Simulation summary

## B7P2As3Sb2 (space group R3m)
r2SCAN results
remark: without LO-TO splitting
highest-frequency Γ mode without LO–TO splitting: 779 cm⁻¹

## Ni6VO8 (space group Fm-3m)
r2SCAN+U results
maximum local magnetic moment: 1.67 μB
μ0M: 0.08 T
energy gain of the FM state over the most stable alternative spin configuration: -86 meV per magnetic atom

## Cu7Al3 (space group C2/m)
r2SCAN results
bare Drude plasma energy: 8.22 eV
minimum Drude plasma frequency over polarization directions: 7.74 eV
lowest volume plasmon energy Ep: 17.23 eV
localized surface plasmon resonance quality factor −ε1/ε2 at 633 nm: 0.43
percentage of solar radiation absorbed by an opaque slab: 25 %
daylight transmission at 10 nm thickness: 31 %

## Cu2ZnSnSe2S2 (space group Fmm2)
r2SCAN results
electron m* (∥ a): 0.080 m_0
me* along b: 0.088 m_0
electron m* (∥ c): 0.10 m_0

## Y3MgFe (space group C2/m)
r2SCAN results
maximum local spin magnetic moment μ_spin within a sphere: 2.49 μB

## Y6AuBi2 (space group P-62m)
r2SCAN+rVV10 results
density ρ: 7.41 g/cm³

## Ge5Si11 (space group P1), B on Ge's site, site 1a at 0 0 0, in the growth that favours it most
r2SCAN with HSE06 band edges results
defect formation enthalpy with the Fermi energy at midgap: 0.68 eV

## Al alloyed with Zn (T = 850 K)
r2SCAN results
free energy of solute segregation to grain boundaries: -0.163 eV
E_seg,min: -0.212 eV
solute-induced volume change ΔV per solute atom: -1.002 Å^3

## TiTaBi (space group P4/nmm)
r2SCAN+rVV10 results
bulk elastic modulus: 62 GPa

## CdAlSbSe (space group R3m), electrons
r2SCAN + spin-orbit coupling results
remark: The undoped crystal's own electrons and holes change the coefficient by 10 μV/K or more up to 10¹⁸ per cm³ at 900 K, and the second set's often at heavier doping and lower temperature too. Those values hang on the gap, and on giving electrons and holes the same relaxation time. r2SCAN usually makes a gap too narrow. HSE06 gives these bands a gap of 1.06 eV
(PF/τ)_max (300 K): 1.4 ×10¹⁰ W/(m K² s)
(PF/τ)_max (600 K): 4.0 ×10¹⁰ W/(m K² s)
(PF/τ)_max (900 K): 7.2 ×10¹⁰ W/(m K² s)

## KMo(SO4)2 (space group P-3)
r2SCAN+U results
E above hull: 0.0 meV/atom
density ρ: 3.24 g/cm³

## PbFCl-type SrBrF, n-type conduction
HSE06 + spin-orbit coupling results
thermoelectric power (TEP) at 300 K with doping of 1e+18 per cubic centimetre: -412 μV K⁻¹
thermoelectric power (TEP) at 300 K with doping of 1e+19 per cubic centimetre: -230 μV K⁻¹
thermoelectric power (TEP) at 300 K with doping of 1e+20 per cubic centimetre: -90 μV K⁻¹

## CaScOsO6 (space group P-31c)
r2SCAN results
density of states at the Fermi energy including spin-orbit interaction: 0.33 per eV per atom
cohesion energy calculated with SO coupling: 5.77 eV atom⁻¹

## BaPdCuIn (space group R3m)
r2SCAN results
reflectance (λ = 450 nm): 45 %
reflectance (λ = 550 nm): 47 %
reflectance (λ = 633 nm): 54 %
reflectance (λ = 650 nm): 55 %

## Sc4Pt2Ag(0001) slab (space group R-3m), d_slab = 14.8 Å
EV93 results
DOS near EF (about ±0.2 eV): 0.817 states/eV per atom

## 2H-AgNiO2 (space group P6_3/mmc)
PBEsol results
a-axis resistivity at 300 K: 130 μΩ cm
resistivity parallel to c at 300 K: 200 μΩ cm

## Hg2WO4 (space group C2/c), T = 600 K
r2SCAN+rVV10 results
κL ∥ a (within one 100 nm grain): 1.1 W/m·K
phonon thermal conductivity in the b direction inside one 100 nm grain: 0.56 W/m·K
c-axis lattice thermal conductivity of a single 100 nm grain: 1.2 W/m·K

## Pt12AlSn3 (space group P4/mmm)
r2SCAN results
Vzz at the Al nucleus: -0.39 ×10²¹ V/m²
(Vxx − Vyy)/Vzz at the Al site: 0.00
unsigned quadrupole coupling constant (QCC) of Al: 1.39 MHz
highest Al NQR frequency: 0.416 MHz

## Pnma CaSnO3(001) on F-43m GaAs(110)
r2SCAN+rVV10 results
ideal work of separation: 1.36 J/m²
shortest interatomic distance across the interface: 1.96 Å
interfacial dipole shift: -1.27 eV

## NaTl2SrBr5 (space group Cmc21)
r2SCAN+rVV10 results
E above hull: 47 meV/atom
E_coh: 3.28 eV atom⁻¹
density ρ: 5.13 g/cm³
formation enthalpy with spin-orbit coupling: -1.551 eV atom⁻¹

## PbMn5Br12 (space group C2/m)
r2SCAN+U+rVV10 results
V/N: 28 A^3/atom

## BaSrMgP2 (space group Cmc21), electrons
r2SCAN + spin-orbit coupling results
peak τ-scaled power factor σS²/τ at 300 K under the constraint abs(S) ≥ 100 μV K⁻¹: 4.5 ×10¹⁰ W/(m K² s)

## Ga0.5625In0.4375Sb/Ga0.125In0.875Sb interface, (001) orientation, at the in-plane lattice constant of In0.25Al0.75Sb
HSE06 + spin-orbit coupling results
conduction-band offset (second layer minus the first layer): -0.0239 eV
valence-band offset (first layer minus the second layer): -0.127 eV
computed band gap of the first layer: 0.256 eV
computed band gap of the second layer: 0.106 eV

## MgPdO3(0001) slab (space group P-31c)
r2SCAN+rVV10 results
specific surface energy: 0.9 J/m²

## CsNa2NpI8 (space group P2/m)
r2SCAN+U results
mean Bader effective charge QB of Cs: 0.85 e
mean Bader effective charge QB of Na: 0.88 e
mean Bader effective charge QB of Np: 1.96 e
mean Bader effective charge QB of I: -0.57 e

## hexagonal EuCl3
r2SCAN results
magnetization M: 1.5 Bohr magnetons per atom

## Re2WNi12 (space group I4/m)
r2SCAN results
DOS near EF (about ±0.4 eV): 0.885 states/eV per atom
ReNi4–WNi4 mixing energy (I4/m endmembers as reference): -2.456 meV/atom

## RbTlCuI3 (space group Cmcm)
r2SCAN+rVV10 results
occupied Cu 3d band center relative to the valence band maximum: -0.83 eV
n(I 5p) per atom summed over filled states: 5.5
occupied I 5p band center relative to the valence band maximum: -2.33 eV

## NaMgSb (space group F-43m)
rSCAN results
computed min. direct gap: 1.636 eV

## ScTiSbO6 (space group P-31c), Sb on the Ti site (SbTi), at the allowed chemical potentials that minimize its formation energy
r2SCAN with HSE06 band edges results
remark: further charges may be stable
energy of formation for net charge +1 with the electron chemical potential at the VBM: -3.17 eV
energy of formation for net charge -1 with the electron chemical potential at the VBM: 5.50 eV

## SrMg2Au2 (space group I4/mmm)
r2SCAN results
shear modulus G: 19.4 GPa
Young's modulus: 52.2 GPa
Poisson coefficient: 0.35
density ρ: 7.45 g/cm³
hydrostatic bulk modulus: 56.0 GPa
elastic anisotropy index Aᵁ: 0.18

## PdS2 (space group C2/m)
r2SCAN+rVV10 results
ratio of bulk modulus to shear modulus: 2.57
speed of longitudinal sound waves: 3.81 km/s
speed of sound (transverse waves): 1.93 km/s
average sound velocity: 2.16 km/s
Debye characteristic temperature: 242 K
κL,min: 0.60 W/m·K